Computed values

crystal	symmetry	system	method	remark	energy difference ΔE with respect to the P-3m1 arrangement having 0% dissimilar-atom pairs [meV/atom]
Ga₂TeS	P-3m1	17% unlike-species pairs, P-3m1 ordering	r2SCAN	doubtful: it includes the strain energy of another functional's geometry	-0.367